Calculated properties

| crystal | space group | method | result |
|---|---|---|---|
| Sc4GeC2 | Cmcm | DFT (r2SCAN) | unit cell volume 455.6 Å³; number of formula units Z 4 |
| Y8CO4N3 | R-3m | DFT (r2SCAN) | unit cell volume (hexagonal axes) 693.6 Å³; number of formula units Z 3; volume per atom 14.45 Å³ |
| Pd40CoMg8Sb7 | I4/mmm | DFT (r2SCAN) | unit cell volume (Z = 2) 1874 Å³ |
| 6H-MoCr2Ba3O9 | - | DFT (r2SCAN) | unit cell volume (30 atoms) 391.8 Å³ |